CeSeS (Immm) by r2SCAN -> Ce local moment 0.77 μ_B, S local moment -0.03 μ_B
YFe4Zn (F-43m) by r2SCAN -> magnetisation μ$_{0M}$ 1.21 T, spin polarization P at the Fermi energy -31 %
C$_{9}$H$_{12}$Cl$_{2}$NO$_{4}$P (P$\bar{1}$) by r2SCAN+rVV10 -> enthalpy of formation -0.50 eV atom⁻¹
Lu$_{2}$CuS$_{2}$O$_{14}$Te$_{2}$ (P$\bar{1}$) by r2SCAN+U -> electric field gradient (EFG) V$_{zz}$ at lutetium nuclei -12.7 ×10²¹ V/m², EFG asymmetry parameter η at the Lu site 0.82, magnitude of the Lu quadrupole coupling constant 1072 MHz, frequency of the uppermost Lu NQR line 213 MHz, electric field gradient (EFG) V$_{zz}$ at copper nuclei -18.5 ×10²¹ V/m², EFG asymmetry parameter η at the Cu site 0.15
Rh$_{4}$TiLa$_{2}$Ge$_{3}$ (P$\bar{4}$m2) by r2SCAN -> volume-normalized absorption cross section of a small nanosphere in water (400–700 nm) 13 μm²/μm³, volume-normalized absorption cross section of a small nanosphere in water (700–1350 nm) 5.9 μm²/μm³
CoNiAs$_{2}$S$_{2}$ (P2$_{1}$) by r2SCAN -> ρ 6.16 g/cm3, energy above the lowest-energy combination of other phases 14 meV atom⁻¹, atomisation energy per atom 3.92 eV atom⁻¹, density of states at the Fermi level 0.21 per eV per atom
V2WO8 (Pmmn), (001) surface by r2SCAN+rVV10 (remark: may be polar) -> γ$_{surf}$ 1.87 J/m²
defect chalcopyrite CdGa2S4 (I-4), neutral S vacancy, S-rich by HSE06 -> defect formation energy 2.79 eV